DFT results

Task: estimate the PET-MAD, harmonic, at constant volume, on a structure that the potential relaxed and DFT didn't result for tetragonal HfInGa2 (I4/mmm).
Answer: harmonic heat capacity at 298 K by a learned potential 96.4 J/(mol K)

Task: estimate the PET-OMAD-S (machine-learned potential) result for Cu2MgSiS4 (I-42m).
Answer: lowest optical phonon at the zone centre (negative if imaginary) 85.85 cm⁻¹, mean linear thermal expansion coefficient at 300 K 5.526 10⁻⁶/K, mean Grüneisen parameter at 300 K 0.674, heat capacity at constant pressure at 300 K 174.56 J/(mol K) and entropy at 298.15 K 221.28 J/(mol K)

Task: estimate the r2SCAN+rVV10 result for monoclinic NiGeSe3 (C2/m).
Answer: isochoric heat capacity (50 K) 39.0 J/(mol K), isochoric heat capacity (100 K) 76.5 J/(mol K), isochoric heat capacity (200 K) 107.0 J/(mol K), isochoric heat capacity (298 K) 116.0 J/(mol K), isochoric heat capacity (600 K) 122.5 J/(mol K) and isochoric heat capacity (1000 K) 124.0 J/(mol K)

Q: What does r2SCAN+rVV10 give for CdI2-type MgI2 (P-3m1)?
A: The vibrational entropy (50 K) is 24.6 J/(mol K), the vibrational entropy (100 K) is 57.6 J/(mol K), the vibrational entropy (200 K) is 102.3 J/(mol K), the vibrational entropy (298 K) is 130.8 J/(mol K), the vibrational entropy (600 K) is 182.1 J/(mol K) and the vibrational entropy (1000 K) is 220.2 J/(mol K).
When it is measured, the standard entropy is 31 cal/(mol K) (298 K).

Q: What does r2SCAN meta-GGA give for orthorhombic V2GaGe2 (Cmce)?
A: The energy above hull is 65 meV/atom, the cohesive energy is 4.22 eV/atom, the states at Fermi level is 0.53 per eV per atom, the unenhanced Sommerfeld coefficient is 6.25 mJ/(mol K²) and the density is 7.02 g/cm³.

Q: What does PBEsol+DMFT give for CoPt4Zn (P4/mmm)?
A: The electronic heat capacity coefficient γ is 55.110 mJ/(mol K²).

Q: What does r2SCAN meta-GGA give for monoclinic Be2Ge2AsP3 (C2)?
A: The isochoric heat capacity (50 K) is 24.8 J/(mol K), the isochoric heat capacity (100 K) is 68.0 J/(mol K), the isochoric heat capacity (200 K) is 130.4 J/(mol K), the isochoric heat capacity (298 K) is 160.0 J/(mol K), the isochoric heat capacity (600 K) is 188.0 J/(mol K) and the isochoric heat capacity (1000 K) is 195.2 J/(mol K).

Task: estimate the r2SCAN+rVV10 result for rhombohedral FrAmS2 (R-3m).
Answer: energy above hull 0.0 meV/atom, states at Fermi level 0.58 per eV per atom, unenhanced Sommerfeld coefficient 5.48 mJ/(mol K²), density 7.13 g/cm³ and formation energy with spin-orbit coupling -1.874 eV/atom

Q: What does r2SCAN meta-GGA give for monoclinic Y5NS5 (C2/m)?
A: The energy above hull is 68 meV/atom, the cohesive energy is 5.89 eV/atom, the states at Fermi level is 0.27 per eV per atom, the unenhanced Sommerfeld coefficient is 6.9 mJ/(mol K²) and the density is 4.33 g/cm³.

Task: estimate the PBEsol+DMFT result for the (010) surface of Fe2Co2Al7 (C2/m) (7.4 Å film).
Answer: electronic heat capacity coefficient γ 54.93 mJ/(mol K²)

Task: estimate the PBEsol+DMFT result for TiRhCu2 (I4/mmm) (-3% uniaxial strain along [100]).
Answer: electronic heat capacity coefficient γ 4.108 mJ/(mol K²)

Task: estimate the r2SCAN+rVV10 result for amorphous 28.7BaO-27.9Bi2O3-43.3SiO2 (mol%) (remark: a learned potential made the glass).
Answer: vibrational entropy at 300 K 2.95 k_B per atom and zero-point energy 68.1 meV/atom

Task: estimate the r2SCAN+rVV10 result for trigonal BaSr3Cu4 (P3m1).
Answer: energy above hull 4 meV/atom, cohesive energy 3.11 eV/atom, states at Fermi level 0.55 per eV per atom, unenhanced Sommerfeld coefficient 10.40 mJ/(mol K²) and density 4.30 g/cm³

Task: estimate the PBEsol+DMFT result for the (100) face of tetragonal BaFeP (P4/nmm) (5.7 Å thick).
Answer: electronic heat capacity coefficient γ 71.01 mJ/(mol K²)

Q: What does r2SCAN meta-GGA give for cubic MoCr4Ir (F-43m)?
A: The energy above hull is 268 meV/atom, the cohesive energy is 4.30 eV/atom, the states at Fermi level is 0.91 per eV per atom, the unenhanced Sommerfeld coefficient is 12.78 mJ/(mol K²), the density is 10.98 g/cm³ and the formation energy with spin-orbit coupling is 0.150 eV/atom.

Task: estimate the PET-OMAD-S (machine-learned potential) result for tetragonal TaCuAl2 (P4/mmm).
Answer: lowest optical phonon at the zone centre (negative if imaginary) 106.3 cm⁻¹, mean linear thermal expansion coefficient at 300 K 14.16 10⁻⁶/K, mean Grüneisen parameter at 300 K 2.376, heat capacity at constant pressure at 300 K 93.32 J/(mol K) and entropy at 298.15 K 117.12 J/(mol K)